Calculated properties

Q: What does r2SCAN+rVV10 give for Ba2YCl7 [#14]?
A: The density ρ is 3.69 g/cm3, the formation energy with respect to competing phases is -8 meV per atom and the cohesive energy is 4.72 eV per atom.

Q: What does r2SCAN+rVV10 give for CsZnPSe4 [#23]?
A: The density ρ is 3.97 g/cm3, the formation energy with respect to competing phases is 49 meV per atom and the cohesive energy is 3.09 eV per atom.

Task: estimate the r2SCAN result for Rh3H5 [#119].
Answer: density ρ 8.96 g/cm3, formation energy with respect to competing phases 39 meV per atom, cohesive energy 3.48 eV per atom and density of states at the Fermi energy 0.42 per eV per atom

Task: estimate the PBEsol result for BaPt [#194].
Answer: density ρ 9.44 g/cm3 and density of states at the Fermi energy 0.24 per eV per atom

Task: estimate the r2SCAN+rVV10 result for rocksalt RbBr [#225].
Answer: density ρ 3.42 g/cm3 and cohesive energy 3.14 eV per atom
When it is measured, the density is 3.35 g/cm³ (cubic, 298 K) and the cohesive energy is 3.05 eV per atom.

Q: What does r2SCAN give for Ca2MnWO6 [#14]?
A: The density ρ is 5.77 g/cm3, the formation energy with respect to competing phases is -14 meV per atom and the cohesive energy is 6.03 eV per atom.

Task: estimate the r2SCAN result for LiCdGaF6 [#163].
Answer: density ρ 4.75 g/cm3, formation energy with respect to competing phases -15 meV per atom and cohesive energy 4.05 eV per atom

Task: estimate the r2SCAN result for NaCa2Pd3As3 [#187].
Answer: density ρ 5.70 g/cm3, cohesive energy 3.74 eV per atom and density of states at the Fermi energy 0.42 per eV per atom